Simulation summary

Compound	Symmetry	Functional	Result
ScAlNb$_{2}$Te$_{6}$	P3m1	r2SCAN+rVV10	unit cell volume (Z = 4) 1130 Å³; volume per atom 28.26 Å³
PtAu	Pm-3m	LDA	cell volume V (2 atoms) 31.34 Å³; volume per atom 15.67 Å³
Ga$_{2}$Se$_{3}$S$_{2}$	Cm	r2SCAN+D3(BJ)	cell volume V 328.9 Å³; number of formula units Z 2
Co2AlSi	P4/mmm	r2SCAN+rVV10	cell volume V (4 atoms) 43.02 Å³; volume per atom 10.75 Å³
AlPO$_{4}$	Cc	r2SCAN0	volume of the unit cell (24 atoms) 334.6 Å³
Ag$_{2}$ZnGeTe$_{4}$	I$\bar{4}$	HSE06+D3	unit cell volume 465.1 Å³; number of formula units Z 2; volume per atom 29.07 Å³
C11b MoGe$_{2}$	-	MS2	unit cell volume (6 atoms) 88.74 Å³; volume per atom 14.79 Å³
K$_{2}$NiBr$_{5}$	I4mm	SevenNet-l3i5 (machine-learned potential)	cell volume 531.7 Å³; number of atoms in the cell 16; volume per atom 33.23 Å³